DFT results

Within vdW-DF2, Cr2Co2C (R-3m) (remark: another spin order may be lower) is found to have a total spin moment per formula unit of 2.82 μB. L12 YAl3 was studied in r²SCAN, where its total magnetic moment equals 0.00 μB/formula unit. Within r2SCAN+U, potassium cobalt fluoride (K3CoF6) (C2/m) is found to have a magnetic moment per formula unit of 0.00 μB. CaHg2 (P6/mmm) was studied in r2SCAN+rVV10, where its magnetic moment equals 0.00 μB per formula unit. Within LDA, the Co-Pt compound Co5Pt4 (I4/mmm) is found to have a total spin moment of 10.49 μB per formula unit. Within PBEsol, the Ni-Ir-Co compound Ni3IrCo4 (C222) (remark: doubtful: it relaxed to a cell whose proportions differ from the given one's by over 8%; another spin order may be lower) is found to have a net moment per formula unit of 8.70 μB. Within r²SCAN, barium zirconium phosphide (BaZr2P3) (P-3m1) is found to have a magnetic moment of 0.00 μB per formula unit. Within r²SCAN, lithium oxide (LiO3) (Cmc2_1) is found to have a total spin moment of 0.00 μB per formula unit. AuScO (P-1) was studied in r2SCAN+rVV10, where its net magnetic moment equals 0.00 μB per formula unit. Within r2SCANh, barium gallium oxide (BaGa2O4) (P6_3) is found to have a net magnetic moment of 0.00 μB per formula unit. Within r²SCAN, strontium lanthanum tantalum oxide (Sr2LaTaO6) (P2_1/c) is found to have a total magnetic moment of 0.00 μB/formula unit. strontium mercury oxide (SrHgO2) (R-3m) was studied in r²SCAN, where its total magnetic moment equals 0.00 μB/formula unit. Within r²SCAN, lead lanthanum sulfide (PbLa10S16) (P-4) is found to have a total magnetic moment per formula unit of 0.00 μB. Within PBEsol, Cu2Mn2Ga2Se5S (P1) (remark: not the ground state) is found to have a magnetic moment of 9.99 μB per formula unit. cesium potassium tungsten fluoride (CsKWF6) (P-31c) was studied in r2SCAN+U, where its total magnetic moment equals 2.00 μB/formula unit. CsAuHg (Imm2) was studied in r2SCAN+rVV10, where its net moment equals 0.00 μB/formula unit. Within r²SCAN, C14 TbMg2 (remark: 4f moments left out) is found to have a total magnetic moment of 0.00 μB/formula unit. La3Ni2O7 (I4/mmm) was studied in r2SCAN-L, where its magnetic moment per formula unit equals 2.92 μB. manganese hafnium zirconium sulfide (Mn2Hf2ZrS8) (C2) was studied in r²SCAN (remark: another spin order may be lower), where its magnetic moment per formula unit equals 10.00 μB. Sr3MgOs2O9 (P-3m1) was studied in r²SCAN, where its total spin moment equals 0.00 μB/formula unit. K2LiCoP2 (Ibam) was studied in PBE, where its total spin moment equals 0.01 μB per formula unit. Cs3Pd2Cl7 (I4/mmm) was studied in r2SCAN+rVV10, where its magnetic moment per formula unit equals 0.00 μB. Within rMS-RPBEl, plutonium bromide (PuBr3) (Cmcm) (remark: another spin order may be lower) is found to have a net magnetic moment of 5.0 μB per formula unit. Within r2SCAN+rVV10, TaSe4 (P4/mcc) is found to have a magnetic moment per formula unit of 0.00 μB. Within r²SCAN, Zn3O(SO4)2 (P21/m) is found to have a net magnetic moment of 0.00 μB per formula unit. Within r²SCAN, rubidium gadolinium copper selenide (RbGd2CuSe4) (Cmcm) is found to have a total magnetic moment of 0.00 μB/formula unit. Within PBEsol, the Nb-Cu-Al compound Nb2Cu3Al (P6_3/mmc) is found to have a magnetic moment per formula unit of 0.68 μB. sodium manganese hydride (NaMnH3) (Pm-3m) was studied in PBE0 (remark: not the ground state), where its magnetic moment equals 0.00 μB/formula unit. Zr5Al2SiN (C2/m) was studied in PBEsol, where its magnetic moment equals 0.00 μB per formula unit. CO2 (Cmce) was studied in PBE0, where its magnetic moment per formula unit equals 0.00 μB. Within HSE06, Ga2Si2O7 (C2/m) is found to have a total spin moment of 0.00 μB per formula unit. Within r²SCAN, potassium vanadium oxide (KVO2) (I-42d) is found to have a magnetic moment of 2.0 μB per formula unit.